[r2SCAN] Bi₂SnInAu₄ (Imma), 119Sn Mössbauer spectrum: δIS (Sn, rel. to CaSnO₃ or SnO₂) = 2.29 mm/s, Mössbauer quadrupole splitting of tin = 0.40 mm/s, main component Vzz of the EFG tensor at Sn = -4.82 ×10²¹ V/m², η of the EFG at Sn = 0.05